Calculated properties

Task: estimate the DFT (r2SCAN) result for tetragonal AsGeTa (P4/nmm).
Answer: resistivity times mean free path along worst axis 50.8 ×10⁻¹⁶ Ω m²

Task: estimate the r2SCAN+U result for rhombohedral CoCr2Fe3O24P6 (R3).
Answer: field gradient Vzz (Co) -19.7 ×10²¹ V/m², field gradient's asymmetry (Co) 0.00, quadrupole coupling size (Co) 200 MHz and highest NQR line (Co) 42.9 MHz

Task: estimate the r2SCANh result for monoclinic GaLi3O8P2 (C2/m).
Answer: calculated smallest direct gap 6.307 eV

Task: estimate the r2SCAN+U result for orthorhombic CsF6SrTi (Imma).
Answer: magnetisation 0.072 T